Calculated properties

[r2SCAN meta-GGA] GeNb4Se8 in P63/mmc: Ge 4s partial density of states at the Fermi level per eV per Ge atom = 0.011, Ge 4p partial density of states at the Fermi level per eV per Ge atom = 0.089, Nb 4d partial density of states at the Fermi level per eV per Nb atom = 0.85, Se 4p partial density of states at the Fermi level per eV per Se atom = 0.11
[r²SCAN+rVV10] triclinic C14H34CuN4O18S2 in P-1, triclinic: Vzz(Cu) = -21.5 ×10²¹ V/m², asymmetry parameter of the electric field gradient at Cu = 0.04, absolute value of the nuclear quadrupole coupling constant of copper = 114 MHz, highest-frequency Cu NQR line = 57.1 MHz, Vzz(S) = -1.32 ×10²¹ V/m², asymmetry parameter of the electric field gradient at S = 0.50
[RPBE] trigonal GaCoMn (11-20) surface in P3m1, trigonal, slab: large: adsorption energy of atomic hydrogen at the GGA-RPBE level = -0.50 eV, CH3 adsorption energy (RPBE) = 0.73 eV, H adsorption energy minus CH3 adsorption energy (RPBE) = -1.23 eV
[r²SCAN+rVV10] monoclinic PaRb3Ge2Se6 in C2/m, monoclinic: shortest Pa–Se distance = 2.79 Å, shortest Ge–Se distance = 2.86 Å, shortest Rb–Se distance = 3.39 Å
[r2SCAN meta-GGA] orthorhombic Zn3Pt4Mn in Pmmm, orthorhombic: K0 = 192 GPa
[r2SCAN meta-GGA] tetragonal Pt4YCa3 in I4/mmm, tetragonal: calculated E_gap = 0.0 eV
[DD-RSH-CAM] tetragonal AlAg2BSe4 in I-4, tetragonal, Ag vacancy, site 2c at 0 0.5 0.25: acceptor level (0/-1) above Ev = 0.12 eV, acceptor level (0/-1) below Ec = 2.67 eV
[r2SCAN meta-GGA] LaYH4 in I41/amd: modulus of elasticity in shear = 46 GPa, Young's modulus = 113 GPa
[r²SCAN+rVV10] monoclinic RhNi2Te3 in P2_1/m, monoclinic: bulk layer spacing d = 6.58 Å, closest atomic contact between neighboring layers = 3.76 Å
[r²SCAN+rVV10] WMoS3Se in R3m: V/N = 19 Å³/atom
[r²SCAN with spin–orbit coupling] orthorhombic vanadium dioxyfluoride in Pnma, orthorhombic, p-type transport: maximum power factor divided by relaxation time at 300 K = 19 ×10¹⁰ W/(m K² s), maximum power factor divided by relaxation time at 600 K = 36 ×10¹⁰ W/(m K² s), maximum power factor divided by relaxation time at 900 K = 46 ×10¹⁰ W/(m K² s)
[r2SCAN meta-GGA] CoIr3 in Imm2: magnetic moment = 0.8 μB per atom
[r2SCAN meta-GGA] cubic SnCe3 in Pm-3m, cubic: reflectance at 450 nm = 55 %, reflectance at 550 nm = 57 %, reflectance at 633 nm = 56 %, reflectance at 650 nm = 57 %
[optB88-vdW] HgBr2 in Cmc21, at 3 GPa: softest optical mode frequency at q = 0 (negative if unstable) = 32.09 cm^-1
[MACE-MPA-0 (machine-learned potential)] tetragonal Au2VNb2 in I4/mmm, tetragonal: softest optical mode frequency at q = 0 (negative if unstable) = 80.70 cm^-1
[r2SCAN meta-GGA] ScRu4Sn6 in I-42m: Vzz(Sc) = 3.98 ×10²¹ V/m², asymmetry parameter of the electric field gradient at Sc = 0.00, absolute value of the nuclear quadrupole coupling constant of scandium = 21.2 MHz, highest-frequency Sc NQR line = 4.54 MHz, Vzz(Ru) = 6.41 ×10²¹ V/m², asymmetry parameter of the electric field gradient at Ru = 0.40